Simulation summary

formula	symmetry	theory	remark	result
Zr3Hf2NbN6	P3m1	r²SCAN	-	cell volume V 140.2 Å³; number of formula units Z 1; volume per atom 11.68 Å³
NaGeP	P3m1	r²SCAN	-	unit-cell volume (Z = 1) 64.91 Å³
Na2MgH4	I4/mmm	r²SCAN	-	cell volume 171.6 Å³; number of atoms in the cell 14
KScF4	P4/mmm	r²SCAN	-	conventional cell volume (6 atoms) 106.6 Å³
Ti2Pt2TlSb	I-42d	PET-OMat-S (machine-learned potential)	-	conventional cell volume (24 atoms) 490.0 Å³
Si3P4	Fd-3m	PET-MAD-S 1.6 (machine-learned potential)	-	unit cell volume 953.0 Å³; number of formula units Z 8
Ba5O4	I4/m	AM05	-	unit cell volume 429.3 Å³; number of atoms in the cell 18
NbSiSb	P4/nmm	optB88-vdW	-	conventional cell volume 114.3 Å³; number of atoms in the cell 6
Mo2Se5	P1	r2SCAN+rVV10	-	cell volume (Z = 6) 1003 Å³
ZnTa3B8	P6/mmm	GGA-PBEsol	-	volume of the conventional unit cell 109.8 Å³; number of formula units Z 1
Zn4N2BrCl	I-42m	r²SCAN	-	volume of the unit cell (16 atoms) 267.2 Å³; volume per atom 16.70 Å³
Au2In3Bi2	Fmm2	SevenNet-0 (machine-learned potential)	doubtful: it relaxed to a cell whose proportions differ from the given one's by over 8%	unit cell volume 725.9 Å³; number of atoms in the cell 28; volume per atom 25.93 Å³
InAlBSb3	Pmn21	PET-OMAD-S (machine-learned potential)	-	volume of the unit cell 315.0 Å³; number of atoms in the cell 12; volume per atom 26.25 Å³
SnGe5Si2	I-4	DFT-LDA	-	cell volume 368.5 Å³; number of formula units Z 2
TiBe2C2	P-3m1	r²SCAN	-	unit cell volume (10 atoms) 81.20 Å³
Gd3GaO6	Cmc21	r²SCAN	-	conventional cell volume 554.4 Å³; number of atoms in the cell 40
ThGa2	I41/amd	MACE-MPA-0 (machine-learned potential)	-	volume of the conventional unit cell (12 atoms) 268.5 Å³
Ca3HfSn2N6	C2/m	r²SCAN	-	cell volume (24 atoms) 315.2 Å³
Ag3Pb	Fm-3m	DFT-LDA	-	volume of the unit cell 301.3 Å³; number of atoms in the cell 16; volume per atom 18.83 Å³
InGa3As3Sb	Cm	GGA-PBEsol	-	unit cell volume 407.5 Å³; number of atoms in the cell 16
CdNiC2O6	R-3	r2SCAN+rVV10	-	volume of the conventional unit cell (hexagonal axes) 300.0 Å³; number of formula units Z 3
OsSe2	P42/mnm	MACE-MPA-0 (machine-learned potential)	-	unit cell volume (6 atoms) 123.8 Å³
Rb2Te5	C2/m	r²SCAN	-	volume of the unit cell (14 atoms) 565.1 Å³
Sc6SiGeC2	Fm-3m	SevenNet-0 (machine-learned potential)	-	unit-cell volume (40 atoms) 686.2 Å³